Simulation summary

With MACE-MPA-0 (machine-learned potential), we obtain for Ru2NiAl2 in I4mm a unit cell volume of 130.4 Å³ and a number of formula units Z of 2. Calculations on Ti₄AgAl₃ in I4/mmm with hybrid DFT (HSE06) yield a unit cell volume (Z = 2) of 258.7 Å³. Calculations on lanthanum disilicide in P4₁32 with DFT (PBEsol) yield a conventional cell volume (Z = 4) of 258.5 Å³. Calculations on chalcopyrite zinc germanium phosphide in I-42d with revTPSS yield a conventional cell volume of 319.5 Å³ and a number of formula units Z of 4. Calculations on Li₂PtGa in F-43m with vdW-DF2 yield a unit cell volume of 241.9 Å³ and a number of atoms in the cell of 16. Calculations on CoNi₃ in I4/mmm with DFT (PBEsol) yield a volume of the conventional unit cell of 166.3 Å³, a number of formula units Z of 4 and a volume per atom of 10.40 Å³. With hybrid DFT (HSE06), we obtain for SrCuTaS4 in P21/m a unit cell volume of 384.5 Å³ and a number of formula units Z of 2. With DFT (PBEsol), we obtain for Pb₂TiSnO₆ in P4/mmm a unit cell volume (Z = 1) of 128.1 Å³ and a volume per atom of 12.81 Å³. With PET-OMAD-S (machine-learned potential), we obtain for ditungsten boride in I4/mcm a conventional cell volume of 145.9 Å³ and a number of atoms in the cell of 12. With DFT (r2SCAN), we obtain for Ba3Pb5S8 in R3m a volume of the conventional unit cell (hexagonal axes, Z = 3) of 1412 Å³ and a volume per atom of 29.41 Å³. Calculations on CoMn in P3m1 with MACE-MPA-0 (machine-learned potential) yield a unit cell volume of 43.09 Å³ and a number of atoms in the cell of 4. With DFT (PBEsol), we obtain for YGa₃Al₂N₆ in P2 (remark: doubtful: it relaxed to a cell whose proportions differ from the given one's by over 8%) a conventional cell volume of 144.0 Å³ and a number of formula units Z of 1. Calculations on lead selenide in I4/mmm with r2SCAN+rVV10 yield a unit cell volume (8 atoms) of 247.2 Å³ and a volume per atom of 30.90 Å³. With r2SCAN+rVV10, we obtain for Ga2SiTe5 in Pmmn a unit cell volume (16 atoms) of 518.2 Å³. Calculations on LiNi₃ in Pm-3m with DFT (r2SCAN) yield a unit-cell volume of 42.06 Å³ and a number of atoms in the cell of 4. Calculations on Yb2Ni7 in R-3m with DFT (r2SCAN) yield a volume of the conventional unit cell (hexagonal axes) of 734.9 Å³ and a number of formula units Z of 6. Calculations on SmSb₂O₄Br in P4/mmm with DFT (r2SCAN) yield a volume of the conventional unit cell (8 atoms) of 133.8 Å³. Calculations on BaAg₂Ge₂ in I4/mmm with DFT (PBEsol) yield a cell volume V of 221.2 Å³ and a number of atoms in the cell of 10. With SevenNet-0 (machine-learned potential), we obtain for NaLi2AcBi2 in P-3m1 a unit-cell volume of 164.8 Å³ and a number of formula units Z of 1. Calculations on In₃WN₅ in P-1 with DFT (r2SCAN) yield a volume of the conventional unit cell (18 atoms) of 305.6 Å³. Calculations on Pd₄V₃Mo₄N₅ in P-6m2 with DFT (r2SCAN) yield a unit cell volume of 181.9 Å³ and a number of atoms in the cell of 16. With DFT (PBEsol), we obtain for HfSiC₂ in P6₃mc a unit cell volume of 103.8 Å³ and a number of formula units Z of 2. Calculations on 4H-germanium carbide with PET-MAD-S 1.6 (machine-learned potential) yield a volume of the unit cell of 95.36 Å³ and a number of atoms in the cell of 8. Calculations on Ta3Os4SiB2 in P4/mbm with DFT (PBE) yield a unit cell volume (20 atoms) of 268.0 Å³. With hybrid DFT (HSE06), we obtain for BeGaAlSe₄ in I-4 a unit cell volume of 315.1 Å³ and a number of formula units Z of 2. With DFT (PBE), we obtain for Heusler TiRu₂Al in Fm-3m a conventional cell volume of 227.0 Å³, a number of atoms in the cell of 16 and a volume per atom of 14.19 Å³. Calculations on Ni2GeO4F2 in Pnma with DFT (PBEsol) yield a cell volume of 368.2 Å³, a number of atoms in the cell of 36 and a volume per atom of 10.23 Å³. Calculations on SrSc₂ZrO₆ in P4/mmm with hybrid DFT (HSE06) yield a unit cell volume (10 atoms) of 125.0 Å³. With MS-B86bl, we obtain for ZrNiGe in P6₃mc a cell volume V (Z = 2) of 94.59 Å³. Calculations on TiMoC in I-4m2 with DFT (PBE) yield a unit cell volume (Z = 4) of 155.9 Å³. Calculations on Ag₂Au in C2/c with DFT (r2SCAN) yield a volume of the conventional unit cell (12 atoms) of 208.2 Å³ and a volume per atom of 17.35 Å³. Calculations on ordered PtSe₀.₅S₀.₅ in Fmmm with SG4 yield a unit cell volume of 629.6 Å³ and a number of atoms in the cell of 32.